With DFT (r2SCAN), we obtain for V4Rh2Pt3 (C2/m) a density of states at the Fermi level with spin-orbit coupling of 0.77 per eV per atom and an atomization energy per atom with SOC of 5.42 eV/atom.

With DFT (r2SCAN), we obtain for Bi2CuO4 (I4cm) (at T = 600 K) a κ_L along a of 2.7 W/mK, a lattice thermal conductivity along the b axis of 2.7 W/mK and a κ_L along c of 3.2 W/mK.

With vdW-DF-cx, we obtain for PrFe4P12 (Im-3) a formation energy per atom of -0.7 eV/atom.

Calculations on BeMg2SSe2 (Imm2) with DFT (LDA) (remark: doubtful: it includes the strain energy of another functional's geometry) yield a formation energy per atom of -1.1 eV/atom.

Calculations on Mg2Mo3O8 (P6_3mc) with HSE06 + SOC yield an intrinsic Seebeck coefficient at 900 K of -262 uV/K.

With DFT (r2SCAN), we obtain for Y3N2S (P-3m1) a wavelength of the reflectance dip of 510 nm and a R at the reflectance dip of 8 %.

Calculations on SrRhZnIn (R3m) with DFT (r2SCAN) yield a width of the hyperbolic frequency range of 0.05 eV and an absorptive part ε_2 of the interband dielectric function averaged from 800 to 2500 nm of 46.

Calculations on CaAuZn3 (I4mm) with DFT (r2SCAN) (remark: metallic, and in good metals electrons carry most of the heat) yield a Wiedemann–Franz estimate of the electron thermal conductivity in PBEsol at 300 K of 51 W/mK, a Pugh ratio (K/G) of 3.86, a longitudinal sound velocity of 3.55 km s⁻¹, a transverse sound velocity of 1.56 km s⁻¹, a Debye velocity of 1.76 km s⁻¹, a Debye characteristic temperature of 196 K and a κ_ph,min of 0.52 W/mK.

With AM05, we obtain for VRuCoNi (Pmmm) a net magnetization of 0.1 μB per atom.

With DFT (r2SCAN), we obtain for Ca2IrO4 (Pbca) a modulus of elasticity in shear of 43.9 GPa, a Young's modulus of elasticity of 120 GPa, a lateral contraction ratio ν of 0.36, a density of 6.33 g/cc, a bulk modulus (K) of 138 GPa and a universal anisotropy index A^U of 3.8.

With DFT (r2SCAN), we obtain for LaPdIn (P-62m) an In 5s orbital occupancy per atom of 1.2, an indium 5s band centre (filled states only, Fermi level at zero) of -5.49 eV, an In 5p orbital occupancy per atom of 2.0 and an indium 5p band centre (filled states only, Fermi level at zero) of -2.05 eV.

Calculations on Mg5V4O9 (P-31m) with DFT (r2SCAN) yield a maximum local magnetic moment of 2.13 μB, a μ_0M_s of 0.00 T and an energetic preference for ferromagnetism over the lowest-lying alternative ordering of -367 meV per magnetic atom.

With DFT (r2SCAN), we obtain for MgRhPt2 (Cmmm) a Rh 4d orbital occupancy per atom of 8.3, a rhodium 4d band centre (filled states only, Fermi level at zero) of -2.59 eV, a Pt 5d orbital occupancy per atom of 9.1 and a platinum 5d band centre (filled states only, Fermi level at zero) of -3.55 eV.

Calculations on HfZrVN3 (P3m1) with DFT-PBEsol (remark: not the ground state; doubtful; without LO-TO splitting) yield an ω_max(Γ) of 572 cm-1.

Calculations on SrZn2Ag3 (P6/mmm) (in the SrMg2Ag3 lattice) with DFT-PBEsol yield a c-axis resistivity–mean free path product of 9.042 10⁻¹⁶ Ω m².

Calculations on Y3VCo8 (R3m) with DFT (r2SCAN) yield an average atomic basin volume of yttrium from Bader analysis of 14.7 Å3, an average atomic basin volume of vanadium from Bader analysis of 12.0 Å3 and an average atomic basin volume of cobalt from Bader analysis of 15.4 Å3.

Calculations on SiO2 (10-10) [P3_221]/RuAs2 (010) [Pnnm] with r2SCAN+rVV10 with HSE06 band edges yield a valence band step from the substrate to the film of -3.04 eV and a conduction band step from the substrate to the film of 3.83 eV.

With r2SCAN+rVV10, we obtain for BaSr2Pt (Cmcm) an absorption cross section per particle volume (C_abs/V) for a small sphere immersed in water, 400 to 700 nm of 38 μm²/μm³ and an absorption cross section per particle volume (C_abs/V) for a small sphere immersed in water, 700 to 1350 nm of 8.1 μm²/μm³.

With DFT (r2SCAN), we obtain for the neutral Vac_Ti defect in TiV2Ir (P4_2/mmc) (supercell of 32 atoms) a mean outward relaxation of the nearest neighbours around the defect of -0.040 Å and a largest host-atom relaxation distance of 0.353 Å.

With r2SCAN+rVV10, we obtain for PdIn2SiSe6 (P-1) a theoretical minimum direct band gap of 0.69 eV.

Calculations on Pb4SnSe2Te3 (R3m) with TM (remark: doubtful: it includes the strain energy of another functional's geometry) yield a formation energy per atom of -0.4 eV/atom.

Calculations on C9H13ClO4 (P2_1) with r2SCAN+rVV10 yield a C 2p orbital occupancy per atom of 2.7, an occupied C 2p band centre relative to the VBM of -4.60 eV, a H 1s orbital occupancy per atom of 0.6, an occupied H 1s band centre relative to the VBM of -4.90 eV, an O 2p orbital occupancy per atom of 4.7 and an occupied O 2p band centre relative to the VBM of -3.41 eV.

Calculations on ordered BaZr0.5Ti0.5S3 (R-3m) with HSE06 + SOC yield a relaxation-time-normalized electrical conductivity of the undoped crystal parallel to the a axis at 600 K of 0.0060 ×10¹⁸ per Ω m s, a relaxation-time-normalized electrical conductivity of the undoped crystal parallel to the a axis at 900 K of 0.094 ×10¹⁸ per Ω m s, an intrinsic σ/τ along c at 600 K of 0.0062 ×10¹⁸ per Ω m s and an intrinsic σ/τ along c at 900 K of 0.10 ×10¹⁸ per Ω m s.

Calculations on Sc6Ge2SbSe3 (C2/m) with DFT (r2SCAN) yield a Sc 3d orbital occupancy per atom of 1.8, a scandium 3d band centre (filled states only, Fermi level at zero) of -2.72 eV, a Ge 4s orbital occupancy per atom of 1.5, a germanium 4s band centre (filled states only, Fermi level at zero) of -8.50 eV, a Ge 4p orbital occupancy per atom of 3.4 and a germanium 4p band centre (filled states only, Fermi level at zero) of -2.02 eV.